Simulation summary

Sr2MnUS5 (Cmc21) by DFT (r2SCAN) -> band centre from the valence band top (filled shells, S 3p) -2.92 eV
ZrNaRbTe₃ (C2/c) by r2SCAN+rVV10 -> band centre from the valence band top (filled shells, Te 5p) -1.90 eV
CuSrTl₂Br₅ (Cmc2₁) by r2SCAN+rVV10 -> band centre from the valence band top (filled shells, Br 4p) -3.14 eV
K₃GeTe₃ (C2/c) by r2SCAN+rVV10 -> band centre from the valence band top (filled shells, Te 5s) -9.94 eV, electrons per atom (filled shells, Te 5p) 4.8, band centre from the valence band top (filled shells, Te 5p) -1.26 eV